Simulation summary

crystal & space group & system & method & remark & result \\
\hline
La2RuZnC & P4/mmm & - & r2SCAN meta-GGA & - & elastic modulus c11 170 GPa; elastic modulus c12 33.5 GPa; elastic modulus c13 36.1 GPa; elastic modulus c33 326 GPa; elastic modulus c44 25.5 GPa; elastic modulus c66 20.6 GPa \\
ordered Hg0.125Cd0.875Te & F-43m & Cd vacancy (v_Cd) diffusion, ion charge: 2, path: the easiest & r²SCAN+rVV10 on a learned potential's paths & - & migration barrier 1.01 eV \\
CrAs & Pnma & - & BLYP & - & elastic stiffness coefficient c33 125 GPa; elastic stiffness coefficient c44 82.4 GPa; elastic stiffness coefficient c66 49.6 GPa \\
ordered HgS0.25Te0.75 & P3m1 & - & r2SCAN meta-GGA & - & density ρ 7.633 g cm⁻³; average nearest-neighbor distance 2.741 Å; lattice parameter a 4.536 Å; c-axis length 14.86 Å; average distance from the Hg site to its 4 nearest neighbors 2.784 Å \\
BaCoZnGa2 & P4/mmm & - & r2SCAN meta-GGA & metallic, and in good metals electrons carry most of the heat & Pugh's ductility index (B/G) 1.53; longitudinal sound velocity 4.43 km/s; transverse elastic wave velocity v_t 2.62 km/s; Debye velocity 2.90 km/s; Debye temperature θ_D 315 K; lower limit of lattice thermal conductivity 0.71 W/m·K \\
CrNiPt2 & I4/mmm & - & r2SCAN meta-GGA & - & R(450 nm) 58 %; R(550 nm) 56 %; R(633 nm) 61 %; R(650 nm) 62 % \\
SmSc2O4Cl & P4/mmm & - & SevenNet-l3i5 (machine-learned potential) & without LO-TO splitting & highest phonon wavenumber at q = 0 (without LO–TO splitting) 575 cm-1 \\
Sr5Ba & P4/mmm & - & DFT (PBEsol) & - & density ρ 3.044 g cm⁻³; average nearest-neighbor distance 4.067 Å; lattice parameter a 4.712 Å; c-axis length 14.14 Å; average distance from the Ba site to its 8 nearest neighbors 4.129 Å \\